First-principles data

r²SCAN+rVV10 gives MnCl3F4 (P-1) an E above hull of 28 meV atom⁻¹, an E<sub>coh</sub> of 3.05 eV/atom, a density of states at the Fermi level of 0.30 per eV per atom, an unrenormalized Sommerfeld coefficient γ<sub>0</sub> of 5.68 mJ/(mol K²) and a D<sub>calc</sub> of 2.71 g/cm3.
DFT-r2SCAN predicts that Sc2AlGe (P21/m) has an E above hull of 83 meV atom⁻¹, an E<sub>coh</sub> of 4.58 eV/atom, a density of states at the Fermi level of 0.60 per eV per atom, an unrenormalized Sommerfeld coefficient γ<sub>0</sub> of 5.64 mJ/(mol K²) and a D<sub>calc</sub> of 3.93 g/cm3.
DFT-r2SCAN predicts that Ni<sub>2</sub>PaCaP<sub>2</sub> (P-3m1, no. 164) has an E above hull of 0.0 meV atom⁻¹, an E<sub>coh</sub> of 5.25 eV/atom, a density of states at the Fermi level of 0.56 per eV per atom, an unrenormalized Sommerfeld coefficient γ<sub>0</sub> of 7.92 mJ/(mol K²), a D<sub>calc</sub> of 7.24 g/cm3 and a SOC-corrected formation energy of -1.173 eV/atom.
DFT-r2SCAN predicts that Pa<sub>3</sub>CeN<sub>4</sub> (Cmmm, no. 65) has an E above hull of 9 meV atom⁻¹, an E<sub>coh</sub> of 7.06 eV/atom, a density of states at the Fermi level of 0.64 per eV per atom, an unrenormalized Sommerfeld coefficient γ<sub>0</sub> of 12.00 mJ/(mol K²), a D<sub>calc</sub> of 12.07 g/cm3 and a SOC-corrected formation energy of -1.798 eV/atom.
DFT-r2SCAN predicts that Cu<sub>3</sub>Pt<sub>2</sub>Sr (P6/mmm, no. 191) has an E above hull of 93 meV atom⁻¹, an E<sub>coh</sub> of 4.52 eV/atom, a density of states at the Fermi level of 0.32 per eV per atom, an unrenormalized Sommerfeld coefficient γ<sub>0</sub> of 4.50 mJ/(mol K²), a D<sub>calc</sub> of 10.93 g/cm3 and a SOC-corrected formation energy of -0.357 eV/atom.
r²SCAN+rVV10 predicts that AgTe<sub>2</sub> (P6<sub>3</sub>/mmc, no. 194) has an E above hull of 54 meV atom⁻¹, an E<sub>coh</sub> of 2.71 eV/atom, a density of states at the Fermi level of 0.46 per eV per atom, an unrenormalized Sommerfeld coefficient γ<sub>0</sub> of 3.27 mJ/(mol K²), a D<sub>calc</sub> of 6.56 g/cm3 and a SOC-corrected formation energy of 0.009 eV/atom.
DFT-r2SCAN gives Co<sub>2</sub>SrSi<sub>2</sub> (Fddd, no. 70) an E above hull of 20 meV atom⁻¹, an E<sub>coh</sub> of 4.55 eV/atom, a density of states at the Fermi level of 0.44 per eV per atom, an unrenormalized Sommerfeld coefficient γ<sub>0</sub> of 5.20 mJ/(mol K²) and a D<sub>calc</sub> of 5.12 g/cm3.
DFT-r2SCAN predicts that In<sub>3</sub>Zr<sub>12</sub>Sb (Pmmm, no. 47) has an E above hull of 38 meV atom⁻¹, an E<sub>coh</sub> of 5.21 eV/atom, a density of states at the Fermi level of 0.96 per eV per atom, an unrenormalized Sommerfeld coefficient γ<sub>0</sub> of 36.3 mJ/(mol K²), a D<sub>calc</sub> of 7.22 g/cm3 and a SOC-corrected formation energy of -0.331 eV/atom.
DFT-r2SCAN predicts that SnNi<sub>9</sub>Cr<sub>2</sub> (P4/mmm, no. 123) has an E above hull of 30 meV atom⁻¹, an E<sub>coh</sub> of 4.36 eV/atom, a density of states at the Fermi level of 0.97 per eV per atom, an unrenormalized Sommerfeld coefficient γ<sub>0</sub> of 27.5 mJ/(mol K²), a D<sub>calc</sub> of 9.03 g/cm3 and a SOC-corrected formation energy of -0.015 eV/atom.
DFT-r2SCAN predicts that EuLaH<sub>5</sub> (I4<sub>1</sub>md, no. 109) has an E above hull of 0.0 meV atom⁻¹, an E<sub>coh</sub> of 3.23 eV/atom, a density of states at the Fermi level of 0.38 per eV per atom, an unrenormalized Sommerfeld coefficient γ<sub>0</sub> of 6.30 mJ/(mol K²) and a D<sub>calc</sub> of 5.65 g/cm3.
DFT-r2SCAN predicts that Ir<sub>3</sub>Sc (I4/mmm, no. 139) has an E above hull of 32 meV atom⁻¹, an E<sub>coh</sub> of 6.98 eV/atom, a density of states at the Fermi level of 0.63 per eV per atom, an unrenormalized Sommerfeld coefficient γ<sub>0</sub> of 5.96 mJ/(mol K²), a D<sub>calc</sub> of 17.12 g/cm3 and a SOC-corrected formation energy of -0.626 eV/atom.
DFT-r2SCAN gives Au<sub>2</sub>Pt<sub>2</sub>Ba<sub>5</sub> (Cmce, no. 64) an E above hull of 14 meV atom⁻¹, an E<sub>coh</sub> of 3.93 eV/atom, a density of states at the Fermi level of 0.46 per eV per atom, an unrenormalized Sommerfeld coefficient γ<sub>0</sub> of 9.81 mJ/(mol K²), a D<sub>calc</sub> of 8.05 g/cm3 and a SOC-corrected formation energy of -0.743 eV/atom.
DFT-r2SCAN gives AlPt<sub>2</sub>MgCa (I-4m2, no. 119) an E above hull of 35 meV atom⁻¹, an E<sub>coh</sub> of 4.72 eV/atom, a density of states at the Fermi level of 0.37 per eV per atom, an unrenormalized Sommerfeld coefficient γ<sub>0</sub> of 4.35 mJ/(mol K²), a D<sub>calc</sub> of 8.22 g/cm3 and a SOC-corrected formation energy of -0.944 eV/atom.
DFT-r2SCAN predicts that Rh<sub>2</sub>Fe (I4<sub>1</sub>/amd, no. 141) has an E above hull of 62 meV atom⁻¹, an E<sub>coh</sub> of 5.28 eV/atom, a density of states at the Fermi level of 0.85 per eV per atom, an unrenormalized Sommerfeld coefficient γ<sub>0</sub> of 6.03 mJ/(mol K²) and a D<sub>calc</sub> of 10.81 g/cm3.
r²SCAN+rVV10 predicts that InCe<sub>3</sub>Rb<sub>3</sub>S<sub>8</sub> (R-3m, no. 166) has an E above hull of 55 meV atom⁻¹, an E<sub>coh</sub> of 4.67 eV/atom, a density of states at the Fermi level of 0.99 per eV per atom, an unrenormalized Sommerfeld coefficient γ<sub>0</sub> of 35.0 mJ/(mol K²) and a D<sub>calc</sub> of 3.89 g/cm3.
r²SCAN+rVV10 gives SnCuBaAs<sub>2</sub> (C2/m, no. 12) an E above hull of 75 meV atom⁻¹, an E<sub>coh</sub> of 3.76 eV/atom, a density of states at the Fermi level of 0.43 per eV per atom, an unrenormalized Sommerfeld coefficient γ<sub>0</sub> of 5.10 mJ/(mol K²), a D<sub>calc</sub> of 6.24 g/cm3 and a SOC-corrected formation energy of -0.572 eV/atom.
DFT-r2SCAN predicts that Y<sub>3</sub>CBiN (P-3m1, no. 164) has an E above hull of 124 meV atom⁻¹, an E<sub>coh</sub> of 5.57 eV/atom, a density of states at the Fermi level of 0.31 per eV per atom, an unrenormalized Sommerfeld coefficient γ<sub>0</sub> of 4.38 mJ/(mol K²), a D<sub>calc</sub> of 6.94 g/cm3 and a SOC-corrected formation energy of -1.053 eV/atom.
DFT-r2SCAN predicts that Fe2Pd9Cu (P4/mmm) has an E above hull of 22 meV atom⁻¹, an E<sub>coh</sub> of 4.30 eV/atom, a density of states at the Fermi level of 0.77 per eV per atom, an unrenormalized Sommerfeld coefficient γ<sub>0</sub> of 21.7 mJ/(mol K²) and a D<sub>calc</sub> of 10.96 g/cm3.
DFT-r2SCAN gives Pd5AuSn3 (P63/mcm) an E above hull of 22 meV atom⁻¹, an E<sub>coh</sub> of 4.19 eV/atom, a density of states at the Fermi level of 0.28 per eV per atom, an unrenormalized Sommerfeld coefficient γ<sub>0</sub> of 5.94 mJ/(mol K²), a D<sub>calc</sub> of 11.67 g/cm3 and a SOC-corrected formation energy of -0.437 eV/atom.
DFT-r2SCAN predicts that Zn<sub>2</sub>AgPd<sub>2</sub> (P4/mbm, no. 127) has an E above hull of 91 meV atom⁻¹, an E<sub>coh</sub> of 3.19 eV/atom, a density of states at the Fermi level of 0.26 per eV per atom, an unrenormalized Sommerfeld coefficient γ<sub>0</sub> of 3.10 mJ/(mol K²) and a D<sub>calc</sub> of 9.95 g/cm3.
DFT-r2SCAN gives CuPt<sub>4</sub>PdFe<sub>2</sub> (P4mm, no. 99) an E above hull of 49 meV atom⁻¹, an E<sub>coh</sub> of 5.25 eV/atom, a density of states at the Fermi level of 0.72 per eV per atom, an unrenormalized Sommerfeld coefficient γ<sub>0</sub> of 13.68 mJ/(mol K²), a D<sub>calc</sub> of 15.63 g/cm3 and a SOC-corrected formation energy of -0.232 eV/atom.
DFT-r2SCAN predicts that AuIr<sub>3</sub>LaB (P6/mmm, no. 191) has an E above hull of 21 meV atom⁻¹, an E<sub>coh</sub> of 6.42 eV/atom, a density of states at the Fermi level of 0.63 per eV per atom, an unrenormalized Sommerfeld coefficient γ<sub>0</sub> of 8.88 mJ/(mol K²), a D<sub>calc</sub> of 15.49 g/cm3 and a SOC-corrected formation energy of -0.594 eV/atom.
DFT-r2SCAN gives GaPt<sub>4</sub>Fe<sub>3</sub> (Pmmm, no. 47) an E above hull of 31 meV atom⁻¹, an E<sub>coh</sub> of 5.35 eV/atom, a density of states at the Fermi level of 0.46 per eV per atom, an unrenormalized Sommerfeld coefficient γ<sub>0</sub> of 8.72 mJ/(mol K²), a D<sub>calc</sub> of 14.95 g/cm3 and a SOC-corrected formation energy of -0.383 eV/atom.
DFT-r2SCAN gives Sc3AlO (Cmcm) an E above hull of 39 meV atom⁻¹, an E<sub>coh</sub> of 5.23 eV/atom, a density of states at the Fermi level of 0.63 per eV per atom, an unrenormalized Sommerfeld coefficient γ<sub>0</sub> of 7.45 mJ/(mol K²) and a D<sub>calc</sub> of 3.45 g/cm3.